DFT (PBEsol) gives HfMoCo4 [F-43m] a unit cell volume (Z = 4) of 295.9 Å³ and a volume per atom of 12.33 Å³.

r2SCAN+rVV10 predicts that AgCdAlTe3 [Cm] has a unit cell volume of 381.1 Å³ and a number of atoms in the cell of 12.

GFN1-xTB (tight binding) predicts that NbWS2Se2 [P-6m2] has a unit cell volume (6 atoms) of 104.3 Å³.

DFT (r2SCAN) gives LaEr2NC2 [P-3m1] a unit cell volume of 98.73 Å³ and a number of atoms in the cell of 6.

PET-OMat-S (machine-learned potential) gives Cu3VSeS3 [R3m] a unit cell volume (hexagonal axes) of 488.6 Å³, a number of atoms in the cell of 24 and a volume per atom of 20.36 Å³.

DFT (r2SCAN) predicts that Au2Zn4Ga [C2/m] has a unit cell volume (14 atoms) of 230.9 Å³ and a volume per atom of 16.49 Å³.

BLYP predicts that HfZrTi6Ge4 [Amm2] has a unit cell volume of 431.4 Å³ and a number of atoms in the cell of 24.

r2SCAN+D3(BJ)-ATM gives sulvanite-type Cu3TaS4 [P-43m] a unit cell volume of 162.2 Å³ and a number of formula units Z of 1.

r2SCAN+SOC gives HfMoGe [Pnma] a unit cell volume of 204.7 Å³ and a number of formula units Z of 4.

MACE-MPA-0 (machine-learned potential) gives Hf5SiN8 [R-3m] a unit cell volume (hexagonal axes, 42 atoms) of 520.0 Å³.

r2SCAN+rVV10 gives IrAsS3 [Cc] a unit cell volume of 798.0 Å³ and a number of atoms in the cell of 40.

PET-OMat-S (machine-learned potential) gives chalcopyrite CuGaTe2 a unit cell volume (Z = 4) of 451.3 Å³.

hybrid DFT (HSE06) predicts that Y2SiO4Se [Pbcm] has a unit cell volume of 448.6 Å³ and a number of formula units Z of 4.

r2SCAN+U predicts that DyCu(TeO3)2Cl [P21/c] has a unit cell volume of 727.8 Å³, a number of formula units Z of 4 and a volume per atom of 16.54 Å³.

DFT (PBEsol) gives Ge2PtS2Te [P3m1] a unit cell volume of 116.0 Å³, a number of formula units Z of 1 and a volume per atom of 19.33 Å³.

r2SCAN+rVV10 gives ReCl4 [P21212] a unit cell volume of 227.4 Å³ and a number of atoms in the cell of 10.